First-principles data

formula  symmetry  system  theory  remark  result
orthorhombic PtSiSb  Pbca  T = 300 K  r2SCAN  -  lattice thermal conductivity κ_L of an individual 100 nm crystallite along the a axis 9.4 W/m-K; lattice thermal conductivity κ_L of an individual 100 nm crystallite along the b axis 6.6 W/m-K; c-axis κ_ph within one 100 nm crystallite 5.3 W/m-K
rhombohedral perovskite LaCuO3 (01-12)/high-temperature BaSiO3 (001) interface  -  -  r²SCAN+rVV10  this method failed a lab check: work of separation  ideal work of separation (W_sep) 1.03 J m⁻²
amorphous W75Al18Ta7 alloy  -  -  r2SCAN  a learned potential made the glass  mass per unit volume 15.878 g/cm^3; mean coordination number (MCN) 12.67; mean bond length 2.863 angstrom; formation energy 0.257 eV/atom
trigonal Fe3Co4Ge2  P-3m1  -  r2SCAN  -  Im(ε) at 633 nm 24